Within DFT (r2SCAN), Zr2CuSb in P21/m is found to have a distance to the convex hull of 71 meV per atom, a cohesive energy per atom of 5.01 eV/atom, a total DOS at the Fermi energy of 0.71 per eV per atom, a γ_bare of 6.68 mJ/(mol K²), a D_calc of 7.57 g/cm3 and a DFT+SOC formation energy of -0.556 eV/atom.
LiCuO₂ in C2/m was studied in r²SCAN+U+rVV10, harmonic, at constant volume, where its phonon heat capacity at 298 K in the harmonic approximation (r2SCAN+U) equals 74.8 J/(mol K).
MgPt₅Ga in P4/mmm was studied in DFT (r2SCAN), where its distance to the convex hull equals 82 meV per atom, its cohesive energy per atom equals 5.24 eV/atom, its total DOS at the Fermi energy equals 0.81 per eV per atom, its γ_bare equals 13.30 mJ/(mol K²), its D_calc equals 15.96 g/cm3 and its DFT+SOC formation energy equals -0.497 eV/atom.
TiNb₁₄Cr in Cmmm was studied in DFT (r2SCAN), where its distance to the convex hull equals 41 meV per atom, its cohesive energy per atom equals 6.10 eV/atom, its total DOS at the Fermi energy equals 1.18 per eV per atom, its γ_bare equals 44.6 mJ/(mol K²) and its D_calc equals 8.20 g/cm3.